Simulation summary

LDA+SOC run on VSe in P63/mmc (remark: not the ground state) finished: magnetization M = 1.15 μB/atom
r²SCAN run on tristrontium aluminate in C2/c finished: magnetization M = 0.00 μB/atom
GGA-PBEsol run on CrTi2N in R-3m, cell parameters taken from Zr2CrN finished: magnetization M = 0.70 μB/atom
r²SCAN run on FeVB3 in Cmcm finished: magnetization M = 0.00 μB/atom
r²SCAN run on Ga3IrCo2 in P4/mmm finished: magnetization M = 0.00 μB/atom
GGA-PBEsol run on Au7Fe in Fm-3m (remark: not the ground state) finished: magnetization M = 0.39 μB/atom
r2SCAN+rVV10 run on lutetium metaphosphate in Cc finished: magnetization M = 0.00 μB/atom
r2SCAN+U run on V7TiO12 in P1 finished: magnetization M = 0.00 μB/atom
r²SCAN run on Sr2Ca3O5 in R-3m finished: magnetization M = 0.00 μB/atom
r²SCAN run on MnAu5Bi in P4/mmm finished: magnetization M = 0.00 μB/atom
r2SCAN+rVV10 run on Nb2Cs3OCl10 in I4/mmm finished: magnetization M = 0.06 μB/atom
r²SCAN run on Ru2Li3NaO6 in C2/m finished: magnetization M = 0.00 μB/atom
r²SCAN run on pyroxene CoCaGe2O6 finished: magnetization M = 0.00 μB/atom
M06-SX run on plutonium diselenide in P4/nmm finished: magnetization M = 1.63 μB/atom
r2SCAN+U run on TiUAlO6 in P-31c finished: magnetization M = 0.00 μB/atom
HSE run on Pb2FeLiO6 in R3 finished: magnetization M = 0.50 μB/atom